Simulation summary

[MACE-MPA-0 (machine-learned potential)] tetragonal tungsten palladium telluride (WPd5Te) [P4/mmm]: unit cell volume = 121.4 Å³, number of formula units Z = 1, volume per atom = 17.34 Å³
[r2SCAN+rVV10] cubic magnesium niobium oxide (Mg4Nb6O19) [I23]: unit cell volume (58 atoms) = 679.8 Å³
[r2SCAN+rVV10] monoclinic CsTeSe3 [P2_1/c]: unit cell volume (20 atoms) = 671.0 Å³
[DFT (r2SCAN)] orthorhombic calcium lead telluride (CaPb2Te3) [Immm]: unit cell volume (12 atoms) = 411.1 Å³, volume per atom = 34.26 Å³
[PET-MAD-S 1.6 (machine-learned potential)] hexagonal hafnium nitride [P6_3/mmc]: unit cell volume (Z = 2) = 45.99 Å³
[DFT-PBE] cubic niobium monocarbide: unit cell volume (8 atoms) = 90.34 Å³
[hybrid DFT (HSE06)] CaSnSiO5 [C2/c]: unit cell volume (Z = 4) = 393.6 Å³
[AM05] tetragonal TaVSi2P2 [P4mm]: unit cell volume (6 atoms) = 82.85 Å³, volume per atom = 13.81 Å³
[DFT (r2SCAN)] orthorhombic cesium sodium titanium oxide (CsNaTiO3) [Cmcm]: unit cell volume = 378.9 Å³, number of atoms in the cell = 24, volume per atom = 15.79 Å³
[DFT (r2SCAN)] tetragonal lutetium lithium gallium sulfide (LuLi2GaS4) [I-4]: unit cell volume = 356.1 Å³, number of atoms in the cell = 16, volume per atom = 22.26 Å³
[DFT (r2SCAN)] rhombohedral aluminum [R-3m]: unit cell volume (hexagonal axes) = 144.2 Å³, number of atoms in the cell = 9
[DFT-PBEsol] triclinic Rb2Ga2Se3S [P1]: unit cell volume = 243.2 Å³, number of formula units Z = 1, volume per atom = 30.39 Å³
[DFT (r2SCAN)] tetragonal intermetallic FeNi2 [I4/mmm]: unit cell volume (6 atoms) = 65.52 Å³
[PET-MAD-S 1.6 (machine-learned potential)] Zn2HfO4 [Imma]: unit cell volume = 327.1 Å³, number of atoms in the cell = 28, volume per atom = 11.68 Å³
[r2SCAN+rVV10] glaserite-type Cs3NaMo2O8: unit cell volume = 276.9 Å³, number of formula units Z = 1, volume per atom = 19.78 Å³
[DFT (r2SCAN)] monoclinic silver iodide [Cm]: unit cell volume (12 atoms) = 385.0 Å³